DFT results

[PBEsol] rock-salt ZrN: volume of the conventional unit cell (Z = 4) = 94.32 Å³